Simulation summary

| formula | symmetry | method | remark | result |
|---|---|---|---|---|
| orthorhombic Ni3FeB2 | Fmm2, No. 42 | PET-OMat-S (machine-learned potential) | not the ground state | cell volume V 211.4 Å³; number of formula units Z 4 |
| monoclinic HfTe2S | P21/m, No. 11 | HSE06+D3(BJ) | - | cell volume V (Z = 2) 189.1 Å³ |